[r2SCAN] LaIr3 (R-3m): ħω_p = 2.86 eV, root mean square (RMS) electron velocity on the Fermi surface = 2.68 ×10⁵ m/s, interconnect figure of merit ρλ = 17.2 ×10⁻¹⁶ Ω m², minimum plasma energy ħω_p = 2.79 eV, plasma frequency along the direction where it is highest = 2.99 eV, ρ0λ along the best axis = 17.2 ×10⁻¹⁶ Ω m²
[r2SCAN+U and HSE06] orthorhombic MnSiON (Pca21) (remark: signs depend on the cell's orientation): piezoelectric charge constant (d15) = -0.6 pC/N, piezoelectric charge constant (d24) = 1.7 pC/N, piezoelectric charge constant (d31) = -9.0 pC/N, piezoelectric charge constant (d32) = -3.3 pC/N, piezoelectric charge constant (d33) = 16.3 pC/N
[HSE06] Sr3P2F (C2/c): calculated bandgap energy = 2.08 eV
[r2SCAN] monoclinic Mg2GaAs (Cm): Ga–Ga nearest-neighbor distance = 2.44 angstrom, distance between the nearest magnesium and arsenic atoms = 2.57 angstrom, distance between the nearest magnesium and gallium atoms = 2.71 angstrom